First-principles data

Q: What does r2SCAN meta-GGA give for BaTaTeO6 [P-31c]?
A: The energy above the hull (EAH) is 133 meV/atom, the crystal binding energy relative to isolated atoms is 5.61 eV atom⁻¹, the DOS(EF) is 0.26 per eV per atom, the band value of the electronic specific heat coefficient is 5.49 mJ/(mol K²), the crystallographic density Dx is 6.18 g/cm3 and the E_form (SOC) is -2.343 eV atom⁻¹.

Task: estimate the r2SCAN meta-GGA result for Ba2Al2Ge2P [C2/m, No. 12].
Answer: energy above the hull (EAH) 88 meV/atom, crystal binding energy relative to isolated atoms 3.87 eV atom⁻¹, DOS(EF) 0.55 per eV per atom, band value of the electronic specific heat coefficient 9.10 mJ/(mol K²) and crystallographic density Dx 4.46 g/cm3

Task: estimate the r2SCAN meta-GGA result for CaNi2In2 [P4/nmm, No. 129].
Answer: energy above the hull (EAH) 115 meV/atom, crystal binding energy relative to isolated atoms 3.48 eV atom⁻¹, DOS(EF) 0.56 per eV per atom, band value of the electronic specific heat coefficient 6.55 mJ/(mol K²) and crystallographic density Dx 6.44 g/cm3

Q: What does r2SCAN meta-GGA give for Ca2Au3Zn4Sn [P-4m2]?
A: The energy above the hull (EAH) is 62 meV/atom, the crystal binding energy relative to isolated atoms is 2.84 eV atom⁻¹, the DOS(EF) is 0.41 per eV per atom, the band value of the electronic specific heat coefficient is 9.6 mJ/(mol K²), the crystallographic density Dx is 8.53 g/cm3 and the E_form (SOC) is -0.498 eV atom⁻¹.